rhombohedral LuAuO2 (space group No. 166) | PBEsol | lowest optical phonon at the zone centre (negative if imaginary) 79.45 cm⁻¹ | mean electronic relative permittivity 6.058 | long-wavelength refractive index (mean over directions) 2.461 | birefringence (extraordinary less ordinary index) -0.188
orthorhombic GaAl3N3P (space group No. 38), pressure: 1.5 GPa | r2SCAN | lowest optical phonon at the zone centre (negative if imaginary) 116.3 cm⁻¹
hexagonal perovskite Ba5Ta4O15, uniaxial strain ∥ [1-100]: -0.8% | r2SCAN | lowest optical phonon at the zone centre (negative if imaginary) 65.76 cm⁻¹
trigonal Li2BaS2 (space group No. 164) | PBEsol | lowest optical phonon at the zone centre (negative if imaginary) 128.9 cm⁻¹ | mean lattice thermal conductivity at 300 K 3.586 W/(m K) | lattice thermal conductivity across the c axis at 300 K 3.272 W/(m K) | lattice thermal conductivity along the c axis at 300 K 4.213 W/(m K) | mean lattice thermal conductivity at 300 K with a single isotope of each element 3.609 W/(m K)
monoclinic ScIn2S4Br (space group No. 12), constrained to the ScBi2S4Br lattice | r2SCAN | lowest optical phonon at the zone centre (negative if imaginary) -121.2 cm⁻¹
trigonal Co3Ag2Cu3 (space group No. 156) | EAM (force field) | lowest optical phonon at the zone centre (negative if imaginary) 31.90 cm⁻¹
rhombohedral Zn3Sn (space group No. 166) | PBEsol | lowest optical phonon at the zone centre (negative if imaginary) 44.41 cm⁻¹
BaSrAsI (space group R3m), on the lattice of BaSrSbI | PBEsol | lowest optical phonon at the zone centre (negative if imaginary) 43.18 cm⁻¹